Calculated properties

AgTeO2(NO3) in Pbcn by r²SCAN → electrons per atom (filled shells, Ag 4d) 9.9, band centre from the valence band top (filled shells, Ag 4d) -1.11 eV, electrons per atom (filled shells, N 2p) 1.8, band centre from the valence band top (filled shells, N 2p) -8.40 eV, electrons per atom (filled shells, Te 5s) 1.5, band centre from the valence band top (filled shells, Te 5s) -9.21 eV
Pd2Cu3 in C2/m by r²SCAN → electrons per atom (filled shells, Pd 4d) 9.5, band centre from the Fermi level (filled shells, Pd 4d) -2.84 eV, electrons per atom (filled shells, Cu 3d) 9.8, band centre from the Fermi level (filled shells, Cu 3d) -2.45 eV
Y2CuGe2 in C2/m by r²SCAN → electrons per atom (filled shells, Y 4d) 2.1, band centre from the Fermi level (filled shells, Y 4d) -2.41 eV, electrons per atom (filled shells, Cu 3d) 9.7, band centre from the Fermi level (filled shells, Cu 3d) -3.60 eV, electrons per atom (filled shells, Ge 4s) 1.4, band centre from the Fermi level (filled shells, Ge 4s) -9.00 eV
MgZn2Br6 in C2/c by r2SCAN+rVV10 → electrons per atom (filled shells, Zn 3d) 10, band centre from the valence band top (filled shells, Zn 3d) -5.77 eV, electrons per atom (filled shells, Br 4p) 5.6, band centre from the valence band top (filled shells, Br 4p) -1.81 eV
Ba2Sr2CaTi5O15 in Pm by r²SCAN → electrons per atom (filled shells, Ba 5p) 5.9, band centre from the valence band top (filled shells, Ba 5p) -10.25 eV, electrons per atom (filled shells, Ti 3d) 2.0, band centre from the valence band top (filled shells, Ti 3d) -3.26 eV, electrons per atom (filled shells, O 2p) 5.1, band centre from the valence band top (filled shells, O 2p) -2.27 eV
Nb3RuB7 in Cmcm by r²SCAN → electrons per atom (filled shells, Nb 4d) 4.1, band centre from the Fermi level (filled shells, Nb 4d) -4.13 eV, electrons per atom (filled shells, Ru 4d) 7.0, band centre from the Fermi level (filled shells, Ru 4d) -4.27 eV, electrons per atom (filled shells, B 2p) 2.5, band centre from the Fermi level (filled shells, B 2p) -6.05 eV
YCuAgAl in F-43m by r²SCAN → electrons per atom (filled shells, Al 3p) 2.6, band centre from the Fermi level (filled shells, Al 3p) -2.43 eV
SrPt3Al9 in R32 by r²SCAN → electrons per atom (filled shells, Pt 5d) 9.0, band centre from the Fermi level (filled shells, Pt 5d) -4.60 eV, electrons per atom (filled shells, Al 3p) 2.2, band centre from the Fermi level (filled shells, Al 3p) -3.57 eV
HfTa3C4 in Pm-3m by r²SCAN → electrons per atom (filled shells, Hf 5d) 2.9, electrons per atom (filled shells, Ta 5d) 3.6, electrons per atom (filled shells, C 2p) 3.4, band centre from the Fermi level (filled shells, C 2p) -4.64 eV
Rb3Ac2BiS6 in C2/m by r2SCAN+rVV10 → electrons per atom (filled shells, Ac 5f) 0.5, band centre from the valence band top (filled shells, Ac 5f) -2.28 eV, electrons per atom (filled shells, S 3p) 4.9, band centre from the valence band top (filled shells, S 3p) -1.03 eV
Cu4AuZn in P6/mmm by r²SCAN → electrons per atom (filled shells, Cu 3d) 9.8, band centre from the Fermi level (filled shells, Cu 3d) -2.95 eV, electrons per atom (filled shells, Au 5d) 9.7, band centre from the Fermi level (filled shells, Au 5d) -5.23 eV, electrons per atom (filled shells, Zn 3d) 10, band centre from the Fermi level (filled shells, Zn 3d) -7.64 eV
MgZrAuIn in Pmmm by r²SCAN → electrons per atom (filled shells, In 5p) 2.7, band centre from the Fermi level (filled shells, In 5p) -2.70 eV
Ba2MgAu4In3 in P-4m2 by r²SCAN → electrons per atom (filled shells, Ba 5p) 6.0, band centre from the Fermi level (filled shells, Ba 5p) -13.88 eV, electrons per atom (filled shells, Au 5d) 9.7, band centre from the Fermi level (filled shells, Au 5d) -4.71 eV, electrons per atom (filled shells, In 5s) 1.5, band centre from the Fermi level (filled shells, In 5s) -5.45 eV
La3PdZn2 in P4/mmm by r²SCAN → electrons per atom (filled shells, La 5d) 2.4, band centre from the Fermi level (filled shells, La 5d) -1.74 eV, electrons per atom (filled shells, La 4f) 0.2, band centre from the Fermi level (filled shells, La 4f) -1.31 eV, electrons per atom (filled shells, Pd 4d) 9.2, band centre from the Fermi level (filled shells, Pd 4d) -3.17 eV
C8H12Br2N5ORe in P-1 by r2SCAN+rVV10 → electrons per atom (filled shells, N 2p) 3.5, band centre from the valence band top (filled shells, N 2p) -5.91 eV, electrons per atom (filled shells, H 1s) 0.6, band centre from the valence band top (filled shells, H 1s) -6.75 eV, electrons per atom (filled shells, Br 4p) 5.5, band centre from the valence band top (filled shells, Br 4p) -2.32 eV
La2Ni4Cu5 in Fmmm by r²SCAN → electrons per atom (filled shells, Cu 3d) 9.7, band centre from the Fermi level (filled shells, Cu 3d) -3.15 eV